Simulation summary

[r2SCAN+rVV10] Ba₂Bi₃In in Pnma: plasma frequency = 1.31 eV, root-mean-square Fermi velocity = 3.05 ×10⁵ m/s, product of resistivity and mean free path = 98.9 ×10⁻¹⁶ Ω m², min. plasma freq. = 0.98 eV, ω_p,max = 1.65 eV, ρλ product along the best axis = 69.1 ×10⁻¹⁶ Ω m²